DFT results

Q: What does LAK give for ordered SnS₁.₅Se₀.₂₅Te₀.₂₅ (P3m1, no. 156) (constrained to the Zr₄S₆SeTe lattice)?
A: The computed VBM–CBM gap is 0.00 eV.

Q: What does r²SCAN+SOC give for free holes in rubidium protactinium fluoride (RbPaF₆) (Cmme, no. 67) (remark: The holes are so heavy that they may hop rather than move in bands, which the calculation assumes)?
A: The absolute Seebeck coefficient S(T = 600 K) at doping level N = 1e+18 cm⁻³ is 831 μV/K, the absolute Seebeck coefficient S(T = 600 K) at doping level N = 1e+19 cm⁻³ is 633 μV/K, the absolute Seebeck coefficient S(T = 600 K) at doping level N = 1e+20 cm⁻³ is 435 μV/K and the absolute Seebeck coefficient S(T = 600 K) at doping level N = 1e+21 cm⁻³ is 236 μV/K.

Task: estimate the hybrid DFT (HSE06) result for a Clᵢ center in O₀.₇₁₄₃Ta₀.₂₈₅₇ glass (site average) (remark: this method failed its lab check; a learned potential made the glass).
Answer: donor level (+1/0) above Ev 2.66 eV, donor level (+1/0) below Ec 2.23 eV, acceptor level (0/−1) above Ev 1.52 eV, acceptor level (0/−1) below Ec 3.36 eV, transition level (+1/−1) above Ev 2.09 eV and transition level (+1/−1) below Ec 2.80 eV

Q: What does DFT (r2SCAN) give for RhSn₂ intermetallic (I4/mcm, no. 140) (at 300 kelvin) (remark: metallic, and in good metals electrons carry most of the heat; the lattice part leaves out scattering by electrons, so may be too high)?
A: The electronic thermal conductivity κe at 300 K estimated using the Wiedemann-Franz law is 39 W/(m K), the κ_lat is 2.5 W/(m K), the κ_lat without phonon-isotope scattering is 2.5 W/(m K), the phonon thermal conductivity for a grain size of 100 nm is 1.9 W/(m K), the phonon thermal diffusivity is 1.2 mm²/s, the volumetric specific heat at constant volume is 2.04 MJ/(m³ K) and the mode-heat-capacity-weighted average anharmonic linewidth as a percentage of frequency is 3.4.